Calculated properties

Calculations on orthorhombic VWCr (Cmcm) with r²SCAN (remark: metallic, and in good metals electrons carry most of the heat) yield a bulk over shear modulus of 2.41, a longitudinal sound speed of 5.90 km/s, a transverse sound speed of 3.05 km/s, a mean sound speed of 3.41 km/s, a Debye temperature of 426 K and a minimum lattice thermal conductivity of 1.2 W/(m K). With DFT-LDA, we obtain for As substituting for O (site 6 of 8) in LaTiNO2 (P1) (12.5% As) (remark: doubtful) a calculated widest gap near the Fermi level of 0.708 eV.